InSnSbS (space group No. 160); r²SCAN+rVV10; bulk modulus 39 GPa
ThZnAsN (space group No. 166); r2SCAN; cell volume per atom 19.2 A^3/atom
Fe4O5F3 (space group P1); r²SCAN+U; elastic tensor component C24 -1.1 GPa; elastic tensor component C25 -0.6 GPa; elastic tensor component C26 0.9 GPa; elastic tensor component C34 -1.3 GPa; elastic tensor component C35 -55.9 GPa; elastic tensor component C36 -0.4 GPa
RbCoZrS3 (space group No. 11); r2SCAN; band center ε_3p − E_VBM of occupied S states -3.62 eV
Sr5Mo2N7(010) surface (space group No. 2), Sr-terminated, with N and N beneath, from the bulk band edges; r2SCAN; surface electron affinity (EA) 0.40 eV
L12 Pt3Sn (space group Pm-3m), (100) surface, ending in 2 Pt over PtSn; r2SCAN; workfunction 5.48 eV
NaAlZrO4 (space group I-4); HSE06; formation enthalpy -2.96 eV atom⁻¹
LaPdSb (space group P63/mmc); r²SCAN+rVV10; formation enthalpy -1.26 eV atom⁻¹
chalcopyrite BeSnAs2; HSE06; theoretical band gap 1.33 eV
rhombohedral CrCl3 (space group R-3); r²SCAN+SOC; magnetocrystalline anisotropy coefficient -0.011 MJ/m³; spin contribution to the magnetization 0.39 T; vs observed: saturation magnetisation 0.39 T (BiI3 type)
Na2MgGeTe4 (space group I-42m); r²SCAN+rVV10; formation enthalpy -0.62 eV atom⁻¹
CsFe2Te2 (space group No. 65), double counting: fixed, bands: r2scan, kelvin: 600; r²SCAN+DMFT at 600 K with a fixed double counting, paramagnetic, with an assumed rate for phonons; ρ_DMFT(600 K) 1421 μΩ cm
Pd3CuAl (space group No. 63); r2SCAN; CIELAB lightness L* 81; a* value 0.00; colour coordinate b* 5; metric chroma C*ab 5
Zn3BeS4 (space group I-42m), (110) surface, ending in S over 2 Zn, from the bulk band edges; r2SCAN; surface electron affinity (EA) 2.99 eV
Bi2MgTe4 (space group No. 166); r²SCAN+rVV10 and r²SCAN; vibrational frequency with the highest IR intensity 171 cm⁻¹; intensity of the strongest IR band 1022 km/mol; summed IR intensity ΣI_IR 3575 km/mol; largest ωLO among the polar modes 237 cm⁻¹
K2PdCdHgCl8 (space group No. 8); PBEsol (remark: doubtful: the cell and its end members may not have kept one structure); ΔE_mix vs. C2/m K2PdHg2Cl8 and C2/m K2PdCd2Cl8 3.530 meV per atom
double perovskite Sr2SmSbO6; r2SCAN; density 6.21 g/cc; decomposition energy ΔEd (compound minus competing phases) -42 meV per atom; vs observed: Sr2SmSbO6 (tetragonal): density 6.26 g/cm³
Sr2Au3Ge (space group No. 166), +1.5% biaxial strain in the (0001) plane, other dimensions held; LDA; DOS within ~0.2 eV of EF 0.412 states/eV per atom
M'-type lutetium tantalate; r2SCAN; EFG tensor eigenvalue Vzz for Lu -12.4 ×10²¹ V/m²; η of the EFG at Lu 0.02; magnitude of the Lu quadrupole coupling constant 1048 MHz; highest-frequency Lu NQR line 224 MHz; EFG tensor eigenvalue Vzz for Ta -29.5 ×10²¹ V/m²; η of the EFG at Ta 0.14
FrNiFeF6 (space group No. 74); HSE06; theoretical band gap 3.40 eV
Y2Ag3Zn (space group Pmm2); r2SCAN; shear elastic modulus 20.7 GPa; Young's modulus 56.7 GPa; Poisson ratio 0.37; density 7.31 g/cc; B 65.9 GPa; AU 0.47
PtVO4 (space group I41md), temperature: 300, grain: 50; r²SCAN+U (remark: without scattering by spins); lattice thermal conductivity along the most conductive direction at 300 K (BTE, r2SCAN+U) 33.83 W m-1 K-1; r2SCAN+U BTE mean phonon thermal conductivity at 300 K neglecting phonon-isotope scattering 26.27 W m-1 K-1; lattice thermal conductivity along the a axis at 300 K from the Boltzmann transport equation with r2SCAN+U 22.34 W m-1 K-1; b-axis lattice thermal conductivity κl at T = 300 K from Boltzmann transport theory at the r²SCAN+U level 22.34 W m-1 K-1; r²SCAN+U Boltzmann transport lattice thermal conductivity κ_lat along [001] at 300 K 33.83 W m-1 K-1
Mn3Co7 (space group No. 123); PBEsol (remark: not the ground state; doubtful); a 2.424 Å; c 17.33 Å; density 9.412 g/cc; mean nearest-neighbour (NN) spacing 2.421 Å; separation of the closest pair of atoms 2.417 Å
SrSn(PO4)2 (space group C2/c), interstitial O; HSE06; (2+/+) double donor level above the valence band 0.21 eV; (2+/+) double donor level below the conduction band 5.61 eV; (+/0) donor level above the valence band 1.63 eV; (+/0) donor level below the conduction band 4.20 eV; (0/−) acceptor level above the valence band 3.54 eV; (0/−) acceptor level below the conduction band 2.29 eV
AlTa3S6 (space group No. 193); r2SCAN; Pugh's ratio B/G 1.48; speed of longitudinal sound waves 5.31 km s⁻¹; transverse sound velocity 3.17 km s⁻¹; average sound speed v_avg 3.51 km s⁻¹; Debye temperature θD 403 K; minimum lattice thermal conductivity κ_min 0.97 W m-1 K-1
SrAl5 (space group No. 191); r2SCAN; EFG tensor eigenvalue Vzz for Sr 2.34 ×10²¹ V/m²; η of the EFG at Sr 0.00; magnitude of the Sr quadrupole coupling constant 17.3 MHz; highest-frequency Sr NQR line 2.88 MHz
FrPtAtO6 (space group P312); r2SCAN; formation enthalpy -0.66 eV atom⁻¹
orthorhombic VIr, +2.4% uniaxial strain along [010]; r2SCAN; DOS within ~0.2 eV of EF 0.527 states/eV per atom; mean Fermi velocity ⟨vF⟩ 3.048 10⁵ m/s; strain energy 7.049 meV per atom; uniaxial tensile stress (negative in compression) 6.840 GPa
La2MgZnSe5 (space group No. 36); r2SCAN; mean LO phonon frequency ωLO 25 meV
ReH6Cl12 (space group No. 2); r²SCAN+rVV10; net magnetization 0.05 μB/atom
Na4MnNp3Se8 (space group R-3m); r²SCAN+rVV10; DOS at EF with SOC 0.17 per eV per atom
θ-aluminium oxide, interstitial N (N_i) diffusion, 3- charge state; HSE06; Em along [0 1 0] 1.53 eV